Simulation summary

amorphous Hf₀.₇₄Ti₀.₁₅Sc₀.₁₁O₁.₉₄₅
functional: r2SCAN+rVV10
remark: a learned potential made the glass
electronic dielectric constant: 4.54
static dielectric constant: 20.9

amorphous Si89Sr11 oxide
functional: r2SCAN+rVV10
remark: a learned potential made the glass
electronic dielectric constant: 2.25
static dielectric constant: 4.81

amorphous Zr64Y36 oxynitride with 50% N
functional: r2SCAN+rVV10
remark: a learned potential made the glass
electronic dielectric constant: 5.93
static dielectric constant: 28.1

amorphous Sn₀.₅Si₀.₃Ge₀.₂O₂
functional: r2SCAN+rVV10
remark: a learned potential made the glass
electronic dielectric constant: 3.29
static dielectric constant: 9.82

amorphous Ga87Sn13 oxide
functional: r2SCAN+rVV10
remark: a learned potential made the glass
electronic dielectric constant: 3.72
static dielectric constant: 11.9

amorphous As₀.₃₉Te₀.₀₉Se₀.₅₂
functional: r2SCAN+rVV10
remark: a learned potential made the glass
electronic dielectric constant: 10.0
static dielectric constant: 15.6

amorphous Nb₀.₃₅Ta₀.₀₇Te₀.₅₈O₂.₂₁
functional: r2SCAN+rVV10
remark: a learned potential made the glass
electronic dielectric constant: 4.71
static dielectric constant: 28.7

amorphous Ti₀.₈₈Y₀.₁₂O₁.₉₄
functional: r2SCAN+rVV10
remark: a learned potential made the glass
electronic dielectric constant: 5.43
static dielectric constant: 30.4